Simulation summary

| Crystal | Space group | Functional | Remark | Magnetic moment per formula unit [μB] |
|---|---|---|---|---|
| VP2 | C2/m | r²SCAN | - | 0.00 |
| CaRuPb2O6 | R-3 | r²SCAN+rVV10 | - | 2.0 |
| Rb3Mg2Br7 | I4/mmm | r²SCAN+rVV10 | - | 0.00 |
| Nd2O3 | P-3m1 | OFR2 | other calculations of this phase find no net moment | 6.0 |
| TiWO4 | C2/m | r²SCAN | - | 0.00 |
| CdTcI2Cl4 | P-1 | r²SCAN+rVV10 | - | 0.00 |
| ZrSiP2N6 | C2/c | r²SCAN | - | 0.00 |
| BiRuFe2O6 | R3 | GGA-PBEsol | another spin order may be lower | 1.0 |
| KMo3Te3F | P63/m | r²SCAN+rVV10 | - | 0.00 |
| Fe2Co3Ga | P-3m1 | r²SCAN | - | 10.00 |
| Sc2Mn2CoNi3 | Fmmm | GGA-PBEsol | doubtful: it relaxed to a cell whose proportions differ from the given one's by over 8%; another spin order may be lower | 8.46 |
| ZrGeSb | I4/mmm | r²SCAN+rVV10 | - | 0.00 |
| Lu2MnO4 | P4/ncc | PBE+U | - | 0.00 |
| SrPdF4 | I4/mcm | r²SCAN+rVV10 | - | 0.00 |
| BaMg5P4 | P2/c | r²SCAN+rVV10 | - | 0.00 |
| K6V2O7 | P21/c | r²SCAN | - | 0.00 |
| Mg2HgCdS4 | Pmn21 | r²SCAN+rVV10 | - | 0.00 |
| YZrFe4 | F-43m | r²SCAN | - | 6.98 |
| In2VO5 | Pnma | r²SCAN | the magnetic order is undecided | 1.00 |
| Ba11InSb2As7 | Iba2 | r²SCAN+rVV10 | - | 0.00 |
| Ac2Au | Pnma | r²SCAN | - | 0.00 |
| PdCr3Te8 | R-3m | r²SCAN+rVV10 | - | 7.84 |
| MnCo6 | Cmcm | GGA-PBEsol | doubtful; another spin order may be lower | 6.13 |
| HgAl4O7 | C2/c | r²SCAN | - | 0.00 |
| Sr2Mn2O5 | Pbam | r²SCAN+U | - | 0.00 |
| Mn4Ru3Ga2 | P-1 | r²SCAN | - | 0.00 |
| La3NiGa | C2/m | r²SCAN | - | 0.00 |
| tetragonal FeCr2O4 | - | r²SCAN+U | - | 2.00 |
| Li8Sn11OsBr32 | C2/m | HSEsol | - | 0.00 |
| CuAlTeS | Cc | B3LYP | - | 0.00 |
| Hf3V8Cr | P3m1 | r²SCAN | the magnetic order is undecided | 0.00 |
| Ni7O6(SeO4) | R-3m | r²SCAN+U | - | 0.00 |